{"compound": "ScHfRuAl", "space_group": "P4mm", "method": "DFT (r2SCAN)", "interband ε2 (3 eV)": 19, "interband ε2 (5 eV)": 11}
{"compound": "Cu3Au-type Mg3In", "method": "DFT (r2SCAN)", "interband ε2 (0.5 eV)": 52, "interband ε2 (0.75 eV)": 21, "interband ε2 (1 eV)": 50, "interband ε2 (1.25 eV)": 66, "interband ε2 (1.5 eV)": 31, "interband ε2 (2 eV)": 14}
{"compound": "Zr3Au2Al7", "space_group": "R-3m", "method": "DFT (r2SCAN)", "interband ε2 (3 eV)": 17, "interband ε2 (5 eV)": 11}
{"compound": "Au2Zn", "space_group": "P6_3/mmc", "method": "DFT (r2SCAN)", "interband ε2 (0.5 eV)": 58, "interband ε2 (0.75 eV)": 16, "interband ε2 (1 eV)": 5.9, "interband ε2 (1.25 eV)": 8.9, "interband ε2 (1.5 eV)": 10, "interband ε2 (2 eV)": 8.8}